| Compound | Space group | Functional | Result |
|---|---|---|---|
| Bi1 Rh2 Si3 | P2_1/m | DFT-r2SCAN | conventional cell volume 1262 Å³; number of atoms in the cell 72; volume per atom 17.53 Å³ |
| Mn2Si2O7 | C2/m | r2SCAN+U | unit cell volume 244.0 Å³; number of atoms in the cell 22 |
| anti-NiAs-type niobium(III) nitride | - | PW91 | unit-cell volume (4 atoms) 42.92 Å³ |
| C3 Ge1 Si2 | Cm | DFT-r2SCAN | unit cell volume (Z = 4) 260.4 Å³ |